Computed values

PET-OMat-S (machine-learned potential) gives Sr4P2BrI (space group No. 166) a unit cell volume (hexagonal axes) of 811.8 Å³ and a number of formula units Z of 3. r2SCAN meta-GGA predicts that Cu3As (space group Pm-3m) has a cell volume (Z = 1) of 50.92 Å³. DFT (PBEsol) gives Co2CaP2 (space group No. 139) a volume of the conventional unit cell (Z = 2) of 136.0 Å³. DFT-LDA predicts that TiNi2Sn (space group Fm-3m) has a volume of the unit cell of 212.7 Å³ and a number of atoms in the cell of 16.